Simulation summary

* rubidium hexafluorozirconate (Rb2ZrF6) (space group P-3m1): PBE0 volume of the conventional unit cell (Z = 1) 162.8 Å³
* In3AsP2 (space group Cc): r2SCAN+rVV10 volume of the conventional unit cell 631.9 Å³, number of atoms in the cell 24, volume per atom 26.33 Å³
* Ba2LaTi3O9 (space group P-3m1): PET-OMat-S (machine-learned potential) volume of the conventional unit cell 193.2 Å³, number of atoms in the cell 15
* 1T-platinum diselenide: PBE+D3(BJ) volume of the conventional unit cell 59.23 Å³, number of atoms in the cell 3